DFT results

According to PET-OMat-S (machine-learned potential), CuHgInTe3 (Cm) has a cell volume V (12 atoms) of 395.9 Å³ and a volume per atom of 32.99 Å³.

According to r2SCAN+rVV10, MgZnSe2 (R3m) has a cell volume V (hexagonal axes) of 290.5 Å³ and a number of formula units Z of 3.

According to rev-vdW-DF2, LiAsO2 (P4mm, no. 99) has a cell volume V of 48.80 Å³ and a number of atoms in the cell of 4.

At the GGA-PBE level, IrCoAl2 (P21, no. 4) shows a cell volume V (Z = 2) of 106.5 Å³ and a volume per atom of 13.32 Å³.

According to r²SCAN, c-Na3PS4 has a cell volume V of 338.9 Å³ and a number of atoms in the cell of 16.

At the LDA level, AgCo5Sn2 (Pm, no. 6) shows a cell volume V (8 atoms) of 102.6 Å³.

According to GGA-PBEsol, ZrVSi (P-62m, no. 189) has a cell volume V of 143.8 Å³ and a number of formula units Z of 3.

According to GGA-PBEsol, Ta3N5 (Cmcm) has a cell volume V (32 atoms) of 405.6 Å³.

At the HSE level, Cd3Te2S (Cc, no. 9) shows a cell volume V (24 atoms) of 760.6 Å³.

At the GGA-PBEsol level, InGa2AlO6 (R3, no. 146) shows a cell volume V (hexagonal axes) of 301.6 Å³, a number of atoms in the cell of 30 and a volume per atom of 10.05 Å³.

According to PBE+D3(BJ), Hg5Se2Te3 (R3m, no. 160) has a cell volume V (hexagonal axes) of 985.4 Å³ and a number of formula units Z of 3.

At the N12 level, Cs2GeCl5I (I4mm, no. 107) shows a cell volume V (Z = 2) of 619.4 Å³ and a volume per atom of 34.41 Å³.